We ran PET-OMat-S (machine-learned potential) on SrAgAuGe2 (I-4m2) and found that its lowest ω$_{opt}$(Γ) (< 0 if imaginary) is 46.23 cm⁻¹.